Calculated properties

At the r²SCAN level, monoclinic In6Mn3Zr (space group No. 6) shows a crystallographic density Dx of 7.625 g/cm3, an avg. NN distance rNN of 2.971 angstrom, a unit cell dimension a of 6.901 angstrom, a unit-cell parameter b of 4.302 angstrom, a unit cell dimension c of 6.932 angstrom and a conventional-cell β of 91.18 °. According to r²SCAN, a random alloy of LuAg3Au (space group I4/m) has a V/N of 18.6 Å³/atom. According to r2SCAN + spin-orbit coupling, orthorhombic IrCoFeV (space group No. 47) has an orbital moment of Co for a-axis magnetisation of 0.075 μB. At the Boltzmann equation in PET-OMat, on a structure that the potential relaxed and DFT didn't level, triclinic Ni5As2O10 (space group No. 2) (temperature: 300) shows a MLIP-BTE average phonon linewidth normalized by frequency at room temperature of 9.53 %. At the r2SCAN+rVV10 level, orthorhombic MgCaBaSbP (space group No. 36) (at 600 K) shows an intragrain lattice thermal conductivity along a for a grain size of 100 nm of 1.6 W m⁻¹ K⁻¹, a b-axis lattice thermal conductivity of a single 100 nm grain of 0.80 W m⁻¹ K⁻¹ and an intragrain lattice thermal conductivity along c for a grain size of 100 nm of 0.85 W m⁻¹ K⁻¹. According to r²SCAN, Heusler SnAg2Li has a bulk modulus B0 of 69 GPa. At the r2SCAN+rVV10 level, monoclinic NiFeTiZrSb2 (space group No. 11) shows a V/N of 17.4 Å³/atom. At the r²SCAN level, tetragonal Ag5LaF8 (space group No. 119) shows a bulk modulus B0 of 75 GPa. At the r2SCAN+rVV10 level, triclinic VTeSe4 (space group No. 2) shows a first-neighbor distance r(Se–Se) of 2.36 angstrom, a closest V–Se contact distance of 2.50 angstrom and a first-neighbor distance r(Te–Te) of 2.73 angstrom. According to GGA-PBEsol, orthorhombic NiIrHf (space group No. 63) has a bulk modulus B0 of 221 GPa. At the rVV10 level, monoclinic ordered In0.5Ga0.5I3 (space group No. 5) (on the lattice of InGaAt6) shows a lowest Γ-point phonon frequency excluding acoustic modes (imaginary reported as negative) of 35.60 cm-1. According to r²SCAN, tetragonal Ga9Hf2Mg (space group No. 123) has a resistivity–mean free path product along the worst axis of 13.5 ×10⁻¹⁶ Ω m². At the r²SCAN level, SrNiSn (space group P4/nmm) shows a R(450 nm) of 41 %, a R(550 nm) of 44 %, a R(633 nm) of 48 % and a R(650 nm) of 48 %. According to r2SCAN+rVV10, the tetragonal SnZnAg2S4(103) surface (space group No. 121) has a specific surface energy of 0.61 J m-2. According to r²SCAN, hexagonal Al3IrCa2 (space group No. 194) has an unscreened intraband plasma energy of 3.32 eV, a minimum unscreened plasma energy over polarizations of 3.17 eV, a lowest plasmon excitation energy of 14.32 eV, a fraction of incident sunlight absorbed by an opaque specimen of 47 %, a fraction of daylight transmitted by a 10-nm-thick film of 25 % and a width of the hyperbolic frequency range of 0.00 eV. At the r2SCAN+rVV10 level, monoclinic OsHg3F6 (space group No. 12) shows an average Bader volume per Hg atom of 22.4 Å³, an average Bader volume per Os atom of 10.4 Å³ and an average Bader volume per F atom of 14.0 Å³.